{"compound": "Cd2HgZnTe4", "space_group": "No. 6", "method": "DFT (LDA)", "cell volume (8 atoms) [Å³]": 256.0}
{"compound": "Mg3CuO4", "space_group": "No. 10", "method": "SevenNet-0 (machine-learned potential)", "cell volume [Å³]": 153.9, "number of atoms in the cell": 16, "volume per atom [Å³]": 9.617}
{"compound": "HgGaIO6", "space_group": "No. 163", "method": "r2SCAN+rVV10", "cell volume [Å³]": 222.7, "number of formula units Z": 2, "volume per atom [Å³]": 12.37}
{"compound": "ReAlSi", "space_group": "No. 107", "method": "PET-OMat-S (machine-learned potential)", "cell volume (Z = 2) [Å³]": 82.44}